Calculated properties

NbOIBr (C2) by r2SCAN+rVV10 -> unit cell volume (Z = 4) 397.8 Å³
RbHgBr3 (P4/mmm) by r2SCAN+rVV10 -> unit cell volume 158.9 Å³, number of atoms in the cell 5, volume per atom 31.78 Å³